Computed values

Within r²SCAN+rVV10, PuBr3-type NdBr3 is found to have an avg. Bader vol. (Nd) of 18.9 Å³ and an avg. Bader vol. (Br) of 33.4 Å³.
Within r²SCAN+U, Na9Tl3NiCo7W6O32 (space group P1) is found to have a bulk elastic modulus of 54 GPa.
Within r2SCAN, CaMg5S6 (space group C2/m) is found to have a one-dimensional root-mean-square displacement of magnesium at 0 K of 6.0 pm, a one-dimensional root-mean-square displacement of magnesium at 300 K of 9.9 pm, a one-dimensional root-mean-square displacement of sulfur at 0 K of 5.1 pm, a one-dimensional root-mean-square displacement of sulfur at 300 K of 8.3 pm, a one-dimensional root-mean-square displacement of calcium at 0 K of 4.9 pm and a one-dimensional root-mean-square displacement of calcium at 300 K of 8.5 pm.
ZrSi3 (space group Cmcm) was studied in r2SCAN, where its average volume per atom equals 16.6 A^3/atom.